Rh₅Pt₃ in I-4m2 by PBEsol+DMFT → γ 34.560 mJ/(mol K²)
Ca6Al7O16 in I-43d by r²SCAN → CV,m at 50 K 52 J/(mol K), CV,m at 100 K 200 J/(mol K), CV,m at 200 K 409 J/(mol K), CV,m at 298 K 522 J/(mol K), CV,m at 600 K 655 J/(mol K), CV,m at 1000 K 696 J/(mol K)
FeCoSi in P6₃/mmc by PBEsol+DMFT → γ 87.24 mJ/(mol K²)
Ti₄GeSb₂ in I4/mcm by r2SCAN+DMFT at 600 K with a fixed double counting → DMFT magnetic-ion character of the band-edge states (lesser of the two edge values, 0 if there is no gap or a broad band defines it) 0.00 %, electronic heat capacity coefficient by DMFT 18.13 mJ/(mol K²)
InTaO4 in Pnc2 by r²SCAN → CV,m at 50 K 17.4 J/(mol K), CV,m at 100 K 47.4 J/(mol K), CV,m at 200 K 90.0 J/(mol K), CV,m at 298 K 113.4 J/(mol K), CV,m at 600 K 138.0 J/(mol K), CV,m at 1000 K 145.2 J/(mol K)
RhNi₃ in Pmmn, (001) facet, 8.8 Å film by PBEsol+DMFT → γ 58.16 mJ/(mol K²)
Sc3CoIn2 in P4/mmm, -2.4% biaxial strain in the (110) plane by PBEsol+DMFT → γ 14.922 mJ/(mol K²)
RbNdO₂ in R-3m by r²SCAN → vibrational contribution to the entropy at 50 K 14.0 J/(mol K), vibrational contribution to the entropy at 100 K 40.4 J/(mol K), vibrational contribution to the entropy at 200 K 86.0 J/(mol K), vibrational contribution to the entropy at 298 K 119.6 J/(mol K), vibrational contribution to the entropy at 600 K 185.2 J/(mol K), vibrational contribution to the entropy at 1000 K 235.2 J/(mol K)